r²SCAN+rVV10 run on MnZn₇Cd₁₆Mg₈Se₃₂ (I4̄, tetragonal) finished: unit cell volume (128 atoms) = 3361 Å³, volume per atom = 26.26 Å³
DFT (r2SCAN) run on Ga₃In₂Sb₅ (Imm2, orthorhombic) finished: unit cell volume = 625.8 Å³, number of formula units Z = 2
SevenNet-l3i5 (machine-learned potential) run on Sn₄PbSe₅ (I4/mmm, tetragonal) finished: unit cell volume (Z = 2) = 566.1 Å³
rVV10 run on C₇H₅NS₅ (P1̄, triclinic) finished: volume of the conventional unit cell (36 atoms) = 493.9 Å³
hybrid DFT (HSE06) run on CaSr₄O₅ (I4/m, tetragonal) finished: unit-cell volume = 329.4 Å³, number of formula units Z = 2, volume per atom = 16.47 Å³
DFT-PBEsol run on FeMnLa₂Si₂ (P4̄m2, tetragonal) finished: unit-cell volume (6 atoms) = 116.6 Å³
rVV10 run on AsSbSeTe2 (C2/m) finished: conventional cell volume (20 atoms) = 601.5 Å³
r²SCAN+rVV10 run on SnPtSi (P4/nmm, tetragonal) finished: unit cell volume (Z = 2) = 114.8 Å³